First-principles data

Calculations on Ca1 Sc1 Zn4 (Pmmm) (+2% biaxial strain in the (001) plane, other dimensions held) with DFT-HSE06 yield a lowest optical phonon at the zone centre (negative if imaginary) of 79.55 cm⁻¹. With r2SCAN with HSE06 band edges, we obtain for an iron atom occupying a thulium lattice site in TmAgSe2 (thulium silver selenide) (P2_12_12_1, no. 19) (in the growth regime where the defect forms most readily) (remark: further charges may be stable) a formation energy with Fermi level at valence band top (charge +1) of 2.03 eV, a formation energy with Fermi level at valence band top (charge 0) of 1.05 eV, a formation energy with Fermi level at valence band top (charge -1) of 1.61 eV, a formation energy with Fermi level at valence band top (charge -2) of 3.39 eV and a formation energy with Fermi level at valence band top (charge -3) of 5.92 eV. With DFT-r2SCAN, we obtain for Ge1 In1 La1 Mg2 (I4mm) a quadrupole coupling size (Mg) of 2.42 MHz, a highest NQR line (Mg) of 0.712 MHz, a field gradient Vzz (In) of 4.55 ×10²¹ V/m², a field gradient's asymmetry (In) of 0.00, a quadrupole coupling size (In) of 84.9 MHz and a highest NQR line (In) of 14.2 MHz. Calculations on Cl4 K1 Rb1 Sr1 (I4mm) with r2SCAN+rVV10 yield a distance to the next valence band of 0.00 eV.